{"compound": "Y2GeO5", "space_group": "C2/c", "method": "DFT-r2SCAN", "unit cell volume (64 atoms) [Å³]": 903.7}
{"compound": "Cd₆SeS₅", "space_group": "Cm, no. 8", "method": "DFT-PBEsol", "volume of the unit cell [Å³]": 605.7, "number of formula units Z": 2}
{"compound": "RhCo", "space_group": "P3m1, no. 156", "method": "MACE-MPA-0 (machine-learned potential)", "volume of the conventional unit cell [Å³]": 51.55, "number of formula units Z": 2}
{"compound": "Zn4SnS3Se2", "space_group": "Imm2", "method": "PET-OMAD-S (machine-learned potential)", "cell volume [Å³]": 364.1, "number of atoms in the cell": 20}
{"compound": "SnSb", "space_group": "P-6m2, no. 187", "method": "rSCAN", "conventional cell volume (2 atoms) [Å³]": 54.45}
{"compound": "Ge₅Si₉", "space_group": "R3m, no. 160", "method": "DFT-PBE", "volume of the conventional unit cell (hexagonal axes, 42 atoms) [Å³]": 905.3}
{"compound": "PtGeTe", "space_group": "P213", "method": "r2SCAN+rVV10", "unit cell volume (Z = 4) [Å³]": 246.7}
{"compound": "NiPdSb2", "space_group": "P-3m1", "method": "DFT-r2SCAN", "unit-cell volume (Z = 1) [Å³]": 75.40}